Formula  Space group  Theory  Remark  Result
Ba4PBiO  I4mm  r²SCAN  -  unit cell volume (Z = 2) 491.9 Å³
Ni9AuPb2  P4/mmm  r²SCAN  -  unit cell volume 156.4 Å³; number of atoms in the cell 12; volume per atom 13.04 Å³
PbSi2N4  Pm  GFN1-xTB (tight binding)  -  unit cell volume 178.1 Å³; number of atoms in the cell 14
La4Ni2InB6  R-3m  r²SCAN  -  unit cell volume (hexagonal axes) 619.3 Å³; number of formula units Z 3; volume per atom 15.88 Å³
Ba2Ag4BiAs3  P-4m2  r²SCAN  -  unit cell volume (10 atoms) 248.2 Å³
YLuIn2O6  P-3m1  MACE-MPA-0 (machine-learned potential)  -  unit cell volume 143.0 Å³; number of atoms in the cell 10
Zn2HfO4  Cmmm  GGA-PBEsol  -  unit cell volume (Z = 2) 164.9 Å³; volume per atom 11.78 Å³
CuZr2NbS6  P312  r2SCAN+rVV10  -  unit cell volume 191.3 Å³; number of formula units Z 1
BaCd15Be8O24  P1  r2SCANh  -  unit cell volume (48 atoms) 584.6 Å³
Li2InGaO4  I-4  DFT-LDA  -  unit cell volume 185.0 Å³; number of atoms in the cell 16
Sc3Ag  Imma  r²SCAN  -  unit cell volume (Z = 4) 356.2 Å³
Pd4Co3CuO8  R-3m  CHGNet 0.3.0 (machine-learned potential)  -  unit cell volume (hexagonal axes) 525.2 Å³; number of formula units Z 3
zincblende MgSe  -  r²SCAN  -  unit cell volume 210.3 Å³; number of atoms in the cell 8; volume per atom 26.29 Å³
ZrTiMoN3  P3m1  GGA-PBE  -  unit cell volume 63.59 Å³; number of formula units Z 1; volume per atom 10.60 Å³
TaNb2Au6  R-3m  r2SCAN+SOC  -  unit cell volume (hexagonal axes) 461.0 Å³; number of formula units Z 3; volume per atom 17.07 Å³
Ga2STe2  Imm2  r²SCAN  -  unit cell volume (10 atoms) 291.8 Å³; volume per atom 29.18 Å³
Th2PtSnGe2  Imm2  r2SCAN+rVV10  -  unit cell volume 282.4 Å³; number of atoms in the cell 12
Ta4Mo  R-3m  EAM (force field)  -  unit cell volume (hexagonal axes, 15 atoms) 262.1 Å³
CsCl-type KI  -  r²SCAN  -  unit cell volume 79.11 Å³; number of formula units Z 1
Cr4Fe  C2/m  r²SCAN  doubtful  unit cell volume (10 atoms) 113.7 Å³
Zr6In4AlGa  I4/mmm  HSE  -  unit cell volume (Z = 2) 500.5 Å³
Eu2CuAu3Ge4  C222  GGA-PBEsol  -  unit cell volume 386.4 Å³; number of atoms in the cell 20
Nd2TeS2  P-3m1  r²SCAN  -  unit cell volume (5 atoms) 145.8 Å³; volume per atom 29.15 Å³
Na3Tb2SbTe6  C2/m  r2SCAN+rVV10  -  unit cell volume (24 atoms) 749.3 Å³
TaNbN2  Imm2  LAK  -  unit cell volume (8 atoms) 90.02 Å³
Ge3N4  R3c  r²SCAN  -  unit cell volume (hexagonal axes, Z = 18) 1566 Å³
CTGS (Ca3Ga3Si2TaO14)  -  BEEF-vdW  -  unit cell volume (Z = 1) 296.8 Å³
CaPd2InGa  P4/nmm  r²SCAN  -  unit cell volume 203.9 Å³; number of atoms in the cell 10
HfTiPb2  I4/mmm  r²SCAN  -  unit cell volume 177.8 Å³; number of atoms in the cell 8
MgCo2BiO6  R3  r²SCAN  -  unit cell volume (hexagonal axes, Z = 3) 302.1 Å³
AgZn5  F-43m  HSE12s  -  unit cell volume 377.1 Å³; number of atoms in the cell 24
Y3LuSc4In2N10  C2  MACE-MPA-0 (machine-learned potential)  -  unit cell volume 517.4 Å³; number of atoms in the cell 40; volume per atom 12.93 Å³